According to PBEsol, harmonic, at constant volume, PtRhSn (Pnma) (element: Sn) has a PBEsol harmonic phonon heat capacity CV at 298 K of 72.3 J/(mol K).